First-principles data

## Rh$_4$Ir$_2$Pt$_3$ (C2/m)
DFT (r2SCAN) results
remark: metallic, and in good metals electrons carry most of the heat
B/G: 2.02
longitudinal sound velocity: 5.28 km/s
shear wave velocity: 2.88 km/s
average sound velocity: 3.21 km/s
θ$_D$: 394 K
amorphous limit of the lattice thermal conductivity: 1.0 W m-1 K-1

## ScAgAuAl (F$\bar{4}$3m)
DFT (r2SCAN) results
remark: metallic, and in good metals electrons carry most of the heat
B/G: 3.77
longitudinal sound velocity: 4.23 km/s
shear wave velocity: 1.87 km/s
average sound velocity: 2.11 km/s
θ$_D$: 242 K
amorphous limit of the lattice thermal conductivity: 0.66 W m-1 K-1

## BaV$_2$O$_2$F$_8$ (P$\bar{1}$)
r²SCAN+rVV10 results
B/G: 1.68
longitudinal sound velocity: 4.03 km/s
shear wave velocity: 2.32 km/s
average sound velocity: 2.57 km/s
θ$_D$: 326 K
amorphous limit of the lattice thermal conductivity: 0.87 W m-1 K-1

## Ti$_4$AgZn$_5$ (P4/mmm)
DFT (r2SCAN) results
remark: metallic, and in good metals electrons carry most of the heat
B/G: 1.85
longitudinal sound velocity: 5.39 km/s
shear wave velocity: 3.02 km/s
average sound velocity: 3.36 km/s
θ$_D$: 402 K
amorphous limit of the lattice thermal conductivity: 1.0 W m-1 K-1

## Dy6Ni2Ga (Immm)
DFT (r2SCAN) results
remark: metallic, and in good metals electrons carry most of the heat
B/G: 2.48
longitudinal sound velocity: 3.27 km/s
shear wave velocity: 1.67 km/s
average sound velocity: 1.87 km/s
θ$_D$: 193 K
amorphous limit of the lattice thermal conductivity: 0.44 W m-1 K-1

## Y$_3$Fe$_2$Ni$_7$ (R$\bar{3}$m)
DFT (r2SCAN) results
remark: metallic, and in good metals electrons carry most of the heat
B/G: 2.14
longitudinal sound velocity: 5.34 km/s
shear wave velocity: 2.87 km/s
average sound velocity: 3.20 km/s
θ$_D$: 391 K
amorphous limit of the lattice thermal conductivity: 1.0 W m-1 K-1

## Sc2GaSn3 (I41/amd)
DFT (r2SCAN) results
remark: metallic, and in good metals electrons carry most of the heat
B/G: 1.58
longitudinal sound velocity: 4.53 km/s
shear wave velocity: 2.65 km/s
average sound velocity: 2.94 km/s
θ$_D$: 312 K
amorphous limit of the lattice thermal conductivity: 0.70 W m-1 K-1

## SmRu$_4$Sn$_6$ (I$\bar{4}$2m)
DFT (r2SCAN) results
remark: metallic, and in good metals electrons carry most of the heat
B/G: 2.05
longitudinal sound velocity: 4.87 km/s
shear wave velocity: 2.65 km/s
average sound velocity: 2.96 km/s
θ$_D$: 319 K
amorphous limit of the lattice thermal conductivity: 0.74 W m-1 K-1

## GdInO3 (Pnma)
DFT (r2SCAN) results
B/G: 2.59
longitudinal sound velocity: 5.57 km/s
shear wave velocity: 2.82 km/s
average sound velocity: 3.16 km/s
θ$_D$: 398 K
amorphous limit of the lattice thermal conductivity: 1.1 W m-1 K-1

## Y4GaAl12 (Im-3m)
DFT (r2SCAN) results
remark: metallic, and in good metals electrons carry most of the heat
B/G: 2.76
longitudinal sound velocity: 5.39 km/s
shear wave velocity: 2.66 km/s
average sound velocity: 2.99 km/s
θ$_D$: 331 K
amorphous limit of the lattice thermal conductivity: 0.82 W m-1 K-1

## Cr$_5$Mn (Cmmm)
DFT (r2SCAN) results
remark: metallic, and in good metals electrons carry most of the heat
B/G: 0.91
longitudinal sound velocity: 5.39 km/s
shear wave velocity: 3.60 km/s
average sound velocity: 3.94 km/s
θ$_D$: 494 K
amorphous limit of the lattice thermal conductivity: 1.2 W m-1 K-1

## Ba$_2$Ca$_2$Bi$_3$ (C2/m)
r²SCAN+rVV10 results
B/G: 1.81
longitudinal sound velocity: 2.89 km/s
shear wave velocity: 1.63 km/s
average sound velocity: 1.81 km/s
θ$_D$: 158 K
amorphous limit of the lattice thermal conductivity: 0.29 W m-1 K-1